{"compound": "Al2 Ta3", "space_group": "P4/mbm", "system": "(101) slab, 10.8 Å slab", "method": "vdW-DF3-opt2", "work function [eV]": 4.12}
{"compound": "B6 Co21 Ga2", "space_group": "Fm-3m", "system": "(100) slab, terminated by 4 Co over 4 Co and Co5B4", "method": "r2SCAN", "work function [eV]": 4.50}
{"compound": "Rh2 Ta1", "space_group": "Cmmm", "system": "(100) slab, 5.8 Å slab", "method": "r2SCAN", "work function [eV]": 4.65}
{"compound": "ZrReN2", "space_group": "Pnma", "system": "(101) surface", "method": "PBEsol", "work function [eV]": 3.52}
{"compound": "Ba2 Cu3 O7 Tm1", "space_group": "Pmmm", "system": "(011) slab, terminated by O over O and TmCu", "method": "r2SCAN", "work function [eV]": 5.51}
{"compound": "Ag1 Cd1 Cu1 Se4 Sn1", "space_group": "I-4", "system": "(001) slab, terminated by half a plane of AgCd over 2 Se", "method": "r²SCAN+rVV10", "work function [eV]": 3.72}
{"compound": "Rh1 Ti2", "space_group": "I4/mmm", "system": "(110) slab, terminated by Rh1 Ti2 over Rh1 Ti2", "method": "r2SCAN", "work function [eV]": 4.23}
{"compound": "Au5Bi2Sb4", "space_group": "C2/c", "system": "(112) surface", "method": "r²SCAN+D4", "work function [eV]": 4.61}
{"compound": "MgTaIr2", "space_group": "I4/mmm", "system": "(101) surface, ending in half a plane of Mg over Ir", "method": "r2SCAN", "work function [eV]": 4.10}
{"compound": "FeB", "space_group": "Cmcm", "system": "(001) surface, ending in half a plane of FeB over FeB", "experiment": "FeB (Pnma): work function = 3.6 eV", "method": "r2SCAN", "work function [eV]": 4.69}
{"compound": "Al9 Co2 Eu1", "space_group": "P6/mmm", "system": "(10-10) slab, terminated by EuAl over 2 Al", "method": "r2SCAN", "work function [eV]": 3.87}
{"compound": "ScNi4Sn", "space_group": "F-43m", "system": "(100) surface, ending in 2 Ni over Sn", "method": "r2SCAN", "work function [eV]": 4.38}
{"compound": "Cr1 Si3 Ti4", "space_group": "I4/mcm", "system": "(110) slab, terminated by half a plane of Ti over Si", "method": "r2SCAN", "work function [eV]": 4.03}
{"compound": "CrB-type HfAl", "system": "(011) slab", "method": "r2SCAN", "work function [eV]": 3.90}
{"compound": "Cd3 Dy1", "space_group": "Cmcm", "system": "(010) slab, terminated by Cd over Dy", "method": "r2SCAN", "work function [eV]": 3.53}
{"compound": "Fe1 Nd1 Ru1", "space_group": "Imma", "system": "(101) slab", "method": "r2SCAN", "work function [eV]": 2.68}
{"compound": "Ta3TcS6", "space_group": "P6322", "system": "(0001) surface", "method": "r2SCAN", "work function [eV]": 3.83}
{"compound": "F6 K1 Pt1", "system": "(11-20) film, thickness of about 7 Å, with substitution of the outermost F by H", "method": "r2SCAN", "work function [eV]": 7.41}
{"compound": "Cu3 Nb1 O16 P4", "space_group": "Pm", "system": "(100) slab, terminated by O over 2 O, O and P", "method": "r2SCAN", "work function [eV]": 6.50}
{"compound": "SrIr2In5", "space_group": "Immm", "system": "(110) surface", "method": "r2SCAN", "work function [eV]": 3.39}
{"compound": "Ni2 P4 Sr1", "space_group": "Fddd", "system": "(001) slab, terminated by Sr over 2 P", "method": "r2SCAN", "work function [eV]": 2.17}
{"compound": "NiB", "space_group": "I41/amd", "system": "(110) surface, 6.2 Å film", "method": "PBEsol", "work function [eV]": 5.43}
{"compound": "P2 Pd15", "space_group": "R-3", "system": "(10-14) slab", "method": "r2SCAN", "work function [eV]": 4.93}
{"compound": "ordered Hf0.5Ti1.5Pd", "space_group": "P4mm", "system": "(110) slab, 8.8 Å slab", "method": "r2SCAN", "work function [eV]": 3.97}